[PBEsol+DMFT at 600 K with a fixed double counting] LaMg2Ni9 (space group #166): magnetic-ion contribution to the states at the poorer edge of the DMFT gap (0 if there is no gap or a wide band sets it) = 0.00 %, electronic heat capacity coefficient by DMFT = 65 mJ/(mol K²)
[PBEsol+DMFT at 600 K with a fixed double counting] Y4Fe3CoB4 (space group #115): magnetic-ion contribution to the states at the poorer edge of the DMFT gap (0 if there is no gap or a wide band sets it) = 0.00 %, electronic heat capacity coefficient by DMFT = 56 mJ/(mol K²)
[r²SCAN] La2Pd6As (space group #166): E above hull = 26 meV atom⁻¹, energy of cohesion = 4.78 eV atom⁻¹, DOS at E_F = 0.58 per eV per atom, unrenormalized Sommerfeld coefficient γ_0 = 12.33 mJ/(mol K²), density = 9.57 g/cc
[r²SCAN] BaPd3Si2 (space group #191): E above hull = 88 meV atom⁻¹, energy of cohesion = 4.61 eV atom⁻¹, DOS at E_F = 0.59 per eV per atom, unrenormalized Sommerfeld coefficient γ_0 = 8.40 mJ/(mol K²), density = 7.55 g/cc
[PBEsol+DMFT] TiNbC (space group #164), P-3m1 configuration, 25% heteroatomic pairs: electronic heat capacity coefficient = 9.486 mJ/(mol K²)
[r²SCAN] Zr2ZnP (space group P21/m): E above hull = 40 meV atom⁻¹, energy of cohesion = 5.03 eV atom⁻¹, DOS at E_F = 0.44 per eV per atom, unrenormalized Sommerfeld coefficient γ_0 = 4.16 mJ/(mol K²), density = 6.58 g/cc
[r²SCAN] Y2Cu4Ge3Si (space group P-4m2): E above hull = 61 meV atom⁻¹, energy of cohesion = 4.52 eV atom⁻¹, DOS at E_F = 0.33 per eV per atom, unrenormalized Sommerfeld coefficient γ_0 = 7.8 mJ/(mol K²), density = 6.84 g/cc
[r²SCAN] ScZr (space group #12): E above hull = 14 meV atom⁻¹, energy of cohesion = 4.86 eV atom⁻¹, DOS at E_F = 1.20 per eV per atom, unrenormalized Sommerfeld coefficient γ_0 = 5.64 mJ/(mol K²), density = 4.74 g/cc
[PBEsol+DMFT] Lu4FeZn3 (space group #123): electronic heat capacity coefficient = 16.776 mJ/(mol K²)
[r²SCAN] Ga-substituted Cu3Sb (2 of 6 Sb sites): volume change on formation from the elements = -11.5 %, Δ_fH = 0.0304 eV/atom, energy relative to competing phases = 0.069 eV/atom
[PBEsol+DMFT] TiTaN (space group P4/mmm): electronic heat capacity coefficient = 2.721 mJ/(mol K²)
[r²SCAN] V2P (space group #189): E above hull = 25 meV atom⁻¹, energy of cohesion = 5.09 eV atom⁻¹, DOS at E_F = 0.35 per eV per atom, unrenormalized Sommerfeld coefficient γ_0 = 2.46 mJ/(mol K²), density = 5.90 g/cc